Calculated properties

Compound; Symmetry; Case; Functional; Remark; Result; measured
TcICl3; Cc; -; r2SCAN+rVV10; -; "E_hull 10 meV/atom; cohesive energy 3.23 eV per atom; mass density 3.91 g/cm³; E_form (SOC) -0.823 eV per atom"; -
Pb2NaKCl6; R3, rhombohedral; -; r2SCAN+rVV10; -; "E_hull 61 meV/atom; cohesive energy 3.33 eV per atom; mass density 3.78 g/cm³; E_form (SOC) -1.656 eV per atom"; -
SrF2(111)/CaMg2Sb2(0001), lattice match 2; -; -; r2SCAN+rVV10; -; "W_sep 0.588 J/m²; shortest interatomic distance across the interface 1.93 angstrom; interface dipole potential step ΔV -1.15 eV"; -
CuNa4RbO2Se; P4/mmm, tetragonal; using the KNa4CuO2Se cell parameters; mBEEF; -; calculated E_gap 2.13 eV; -
MgNa6F8; Fm-3m, cubic; -; r2SCAN; -; "electric field gradient V_zz at Na 0.67 ×10²¹ V/m²; asymmetry parameter η of the Na EFG tensor 0.62; magnitude of C_Q(Na) 1.68 MHz; highest Na NQR frequency 0.893 MHz; electric field gradient V_zz at Mg 0.00 ×10²¹ V/m²"; -
CuGaI4; I-4; -; r2SCAN+rVV10 and r2SCAN; signs depend on the cell's orientation; "piezoelectric coefficient d14 -0.8 pC/N; piezoelectric coefficient d15 2.1 pC/N; piezoelectric coefficient d31 0.7 pC/N; piezoelectric coefficient d36 -6.9 pC/N"; -
Pd5TiMg4; P4/mmm, tetragonal; -; r2SCAN; -; worst-axis resistivity scaling figure of merit ρ_0 × λ 15.4 ×10⁻¹⁶ Ω m²; -
SnCrCuSe4; Imma, orthorhombic; -; HSE06; -; "calculated minimum vertical gap between the valence and conduction bands 0.56 eV; calculated band gap in the presence of spin-orbit coupling 0.50 eV"; SnCrCuSe4 (cubic, Fd-3m): band gap = 0.5 eV
NbVCo2Ge2; Pm; -; r2SCAN; -; formation energy from the elements -0.43 eV per atom; -
Sc6CSe3S2; C2/m, monoclinic; -; r2SCAN; -; "partial DOS of Sc 3d states at E_F per eV and Sc atom 0.76; partial DOS of C 2p states at E_F per eV and C atom 0.043; partial DOS of Se 4p states at E_F per eV and Se atom 0.063; partial DOS of S 3p states at E_F per eV and S atom 0.039"; -
RaAu2S4O16; C2/m, monoclinic; -; r2SCAN; -; "n(Au 5d) per atom summed over filled states 8.9; normalized first moment of the occupied Au 5d projected density of states about the VBM -3.41 eV; n(S 3p) per atom summed over filled states 1.2; normalized first moment of the occupied S 3p projected density of states about the VBM -6.16 eV; n(O 2p) per atom summed over filled states 4.8; normalized first moment of the occupied O 2p projected density of states about the VBM -3.08 eV"; -
PuCr2Ba3O9; P-3m1, trigonal; -; r2SCAN+U; -; "in-plane electron effective mass m*_ab 20 m_0; electron effective mass along [001] 15 m_0"; -
GdLa2SbO7; Imma, orthorhombic; -; HSE06; -; calculated E_gap 4.38 eV; -
MoMg3N4; Pmn21, orthorhombic; Dy_{Mg} center, Wyck. 2a, frac. coords. 0 0.16 0; r2SCAN with HSE06 band edges; further charges may be stable; PL FWHM (300 K, hole capture, initial charge 0) 0.58 eV; -
Pu2CdMgO8; Cmmm, orthorhombic; -; r2SCAN+U; -; size of the spin moment per plutonium atom with spin-orbit interaction included 1.81 Bohr magnetons; -
GaInPSb; P2221, orthorhombic; -; PBEsol; -; volume 26.8 A^3/atom; -